First-principles data

Calculations on R-3 TiNb3O6(10-11) on Fd-3m Si(110) with r²SCAN+rVV10 yield an ideal work of separation (W_sep) of 1.98 J/m^2, a minimum distance across the interface d_min of 1.70 Å and a dipole-induced potential shift at the interface of -1.41 eV.

Calculations on Sm₂Fe₂O₃Se₂ (space group I4/mmm, tetragonal) with r2SCAN yield a single-crystal elastic constant C11 of 203 GPa, a single-crystal elastic constant C12 of 81.1 GPa, a single-crystal elastic constant C13 of 57.5 GPa, a single-crystal elastic constant C33 of 96.4 GPa, a single-crystal elastic constant C44 of 37.9 GPa and a single-crystal elastic constant C66 of 66.5 GPa.

With r2SCAN, we obtain for SrLaAlS₄ (space group P2₁/m, monoclinic) a hydrostatic pressure coefficient of the energy gap of -81.1 meV/GPa, a calculated change in band gap per unit volumetric strain of 3.43 eV and a bulk modulus of 42.4 GPa.

With r2SCAN, we obtain for BaSr₂CuF₈ (space group P-1, triclinic) a me* of 48.00 m_0.

With r²SCAN + spin-orbit coupling, we obtain for valence-band holes in Li₄SeO₅ (space group C2/c, monoclinic) a thermopower at 600 K for a doping level of 1e+18 cm⁻³ of 781 μV/K, a thermopower at 600 K for a doping level of 1e+19 cm⁻³ of 583 μV/K, a thermopower at 600 K for a doping level of 1e+20 cm⁻³ of 385 μV/K and a thermopower at 600 K for a doping level of 1e+21 cm⁻³ of 195 μV/K.

Calculations on In2AlAsSb2 (space group F222) with PET-OMAD-S (machine-learned potential) yield a heat of formation of 0.00 eV per atom.

Calculations on ZnV₂Se₄ (space group I4₁/amd, tetragonal) with r²SCAN + spin-orbit coupling yield a μ_orb of V (spins ∥ c) of -0.027 Bohr magnetons and an orbital moment per V atom (M ∥ a) of -0.035 Bohr magnetons.

Calculations on CaIn2N2 (space group R-3m) with r²SCAN+rVV10 yield a density ρ of 6.13 g/cm^3 and an E_coh per atom of 4.05 eV per atom.

Calculations on Cs3Tl2InO6 (space group C2/m) with MACE-MPA-0+D3(BJ) (machine-learned potential) yield a polycrystalline transverse sound velocity of 1.959 km s⁻¹ and a Debye temperature ΘD from the average sound velocity of 249.2 K.

With r²SCAN + spin-orbit coupling, we obtain for Rb2KZrOF5 (space group I4mm) an energy separation of the spin-split valence bands of 4 meV and a conduction-band spin splitting of 0.00 meV.

With PET-MAD-S 1.6 (machine-learned potential), we obtain for In₃Al₂N₄Sb (space group R3m, rhombohedral) a mean atomic volume of 16.4 Å³/atom.

Calculations on Cs₄AuSF (space group I4mm, tetragonal) with r²SCAN + spin-orbit coupling yield a r²SCAN bandgap including SOC of 1.80 eV.

With PBEsol, we obtain for CoNiZnO₄ (space group Imma, orthorhombic) (with the lattice vectors of CoPdZnO₄) a total magnetic moment per atom of 0.14 μ_B/atom.

Calculations on Na2HgZnF8 (space group P-1) with HSE06 yield a calculated minimum direct band gap of 1.55 eV and a calculated band gap with SOC of 1.48 eV.

With r²SCAN+rVV10 with HSE06 band edges, we obtain for a Br-on-Se substitution in SiSe₂ (space group P2₁/c, monoclinic) (Wyckoff position 4e at (0.49, 0.19, 0.73)) an unpaired electron count at charge +1 of 0.00, an unpaired electron count at charge 0 of 1 and an unpaired electron count at charge -1 of 0.00.

With r²SCAN+rVV10, we obtain for La₃Cr₂N₆ (space group I4/mmm, tetragonal) (ferromagnetic) (remark: doubtful: it includes the strain energy of another functional's geometry) a heat of formation of -1.29 eV per atom.

With r2SCAN, we obtain for NaZnVO₄ (space group I-4, tetragonal) a calculated minimum direct band gap of 3.78 eV.

With BLYP, we obtain for Mg₂Au₂Ga (space group Immm, orthorhombic) ((010) biaxial strain, ε∥ = +3%, ε⊥ = 0) (remark: doubtful: it relaxed to a cell whose proportions differ from the given one's by over 8%) a DOS within ~0.2 eV of EF of 0.328 states/eV per atom, a strain energy of 13.39 meV per atom and an avg. in-plane stress (+ = tension) of 3.249 GPa.

Calculations on Ta₅Ge₃ (space group I4/mcm, tetragonal) with r2SCAN yield a product of resistivity and electron mean free path along the least favourable axis of 29.9 ×10⁻¹⁶ Ω m².

Calculations on Mg₂Zn₃SeTe₄ (space group R3m, rhombohedral) with PET-OMAD-S+D3(BJ) (machine-learned potential) yield a mean atomic volume of 27.6 Å³/atom.

Calculations on CrNi₆Ag (space group P4/mmm, tetragonal) with r2SCAN yield a heat of formation of 0.15 eV per atom.

Calculations on Sc₆Fe₂Ge (space group Immm, orthorhombic) with r2SCAN yield a calculated band gap of 0.00 eV.

Calculations on a N-on-O substitution in C₁₄H₆K₂O₁₈Tb₂ (space group P-1, triclinic) (2i site at (0.48, 0.93, 0.21), in equilibrium with the host's decomposition products) with r²SCAN+rVV10 with HSE06 band edges (remark: further charges may be stable) yield a defect formation energy at mid-gap of 2.20 eV.

With r²SCAN+U, we obtain for La2Ni2O5 (space group C2/c) an rms displacement u_rms of O along [100] at T = 298 K of 0.087 Å, a square root of the b-axis mean-square displacement of O at 298 K of 0.090 Å and a r.m.s. amplitude of thermal vibration of O along the c-axis at T = 298 K of 0.106 Å.

Calculations on C11H18EuI2N4O3 (space group P-1) with r²SCAN+rVV10 yield a nitrogen 2p occupation number per atom of 3.2, a VBM-referenced center of mass of the occupied N 2p partial DOS of -6.05 eV, a hydrogen 1s occupation number per atom of 0.6, a VBM-referenced center of mass of the occupied H 1s partial DOS of -7.33 eV, a europium 5d occupation number per atom of 1.0 and a VBM-referenced center of mass of the occupied Eu 5d partial DOS of -5.09 eV.

With r²SCAN+rVV10, we obtain for BaMg₂Sb₂ (10-11)/MoSe₂ (0001), coincidence cell 2 an ideal work of separation (W_sep) of 0.377 J/m^2, a minimum distance across the interface d_min of 2.89 Å and a dipole-induced potential shift at the interface of -0.346 eV.

Calculations on Be₅Si₃P₆Te₂ (space group I-43m, cubic) with HSE06 yield a mean atomic volume of 17.8 Å³/atom.

With HSE06, we obtain for Mg2SiS4 (space group P-3m1) a calculated band gap of 3.36 eV.

Calculations on Cs₈Au₃I₄ (space group C2/m, monoclinic) with r²SCAN+rVV10 yield a Bader volume averaged over Cs sites of 45.7 Å^3, a Bader volume averaged over Au sites of 56.6 Å^3 and a Bader volume averaged over I sites of 62.6 Å^3.

Calculations on Sc₆SiGeS₄ (space group Pmmm, orthorhombic) (1/1 superlattice) with HSE06 yield a DOS within ~0.4 eV of EF of 0.247 states/eV per atom.

With r²SCAN-L, we obtain for LuPt₂Ge₂ (space group I4/mmm, tetragonal) a calculated band gap of 0.00 eV.

With r²SCAN+rVV10, we obtain for C₁₀H₁₂AgF₄N₂NbO₃ (space group Cmme, orthorhombic) an energy above the convex hull of 194 meV per atom, an E_coh per atom of 4.91 eV per atom and a density ρ of 2.31 g/cm^3.